Computed values

Compound; Space group; Method; Superconducting transition temperature from anisotropic Eliashberg theory with the r2SCAN functional [K]
Sc-Os-Al compound Sc2Os3Al; P6_3/mmc, hexagonal; anisotropic Eliashberg theory in r2SCAN; 8.1
Dy-Au-In compound DyAuIn2; Cmcm, orthorhombic; anisotropic Eliashberg theory in r2SCAN; 0.3